{"compound": "BaLa2ZnS5", "space_group": "I4/mcm", "system": "neutral V_Ba, barium chemical potential at its upper limit", "method": "r2SCAN meta-GGA", "change in total magnetization [μ_B]": 0.0}
{"compound": "srebrodolskite (Ca2Fe2O5)", "system": "neutral V_O, 4c position, (x, y, z) = (0.4, 0.25, 0.87), oxygen-rich environment", "method": "r2SCAN+U", "change in total magnetization [μ_B]": 0.0}
{"compound": "YVO3", "space_group": "Pnma", "system": "neutral Vac_O, Wyckoff position 8d at (0.19, 0.56, 0.69), in the O-rich limit", "method": "r2SCAN+U", "change in total magnetization [μ_B]": 2}
{"compound": "carlfriesite (CaTe3O8)", "system": "neutral V_Te, 8f site at (0.22, 0.09, 0.86), Te-rich conditions", "method": "r2SCAN meta-GGA", "change in total magnetization [μ_B]": 0.0}
{"compound": "tetragonal MnFeAs", "system": "neutral V_Fe, iron chemical potential at its upper limit", "method": "r2SCAN meta-GGA", "change in total magnetization [μ_B]": -2.9}
{"compound": "V3O5", "space_group": "P2/c", "system": "neutral Vac_V, 4g site at (0.13, 0.49, 0.41), under V-rich conditions", "method": "r2SCAN+U", "change in total magnetization [μ_B]": -5}
{"compound": "InSiS3", "space_group": "P-31m", "system": "neutral V_Si, silicon chemical potential at its upper limit", "method": "r2SCAN+rVV10", "change in total magnetization [μ_B]": 0.0}
{"compound": "MgHg2CdTe4", "space_group": "I-42m", "system": "neutral V_Te, tellurium chemical potential at its upper limit", "method": "r2SCAN+rVV10", "change in total magnetization [μ_B]": 0.0}
{"compound": "AlSiP3", "space_group": "Pnma", "system": "neutral V_Si, silicon chemical potential at its upper limit", "method": "r2SCAN meta-GGA", "remark": "ends as P on Si's site beside a vacancy of P", "change in total magnetization [μ_B]": 0.0}
{"compound": "ZnV2O4", "space_group": "I41/a", "system": "neutral Vac_O, oxygen chemical potential at its upper limit", "method": "r2SCAN+U", "change in total magnetization [μ_B]": 0.0}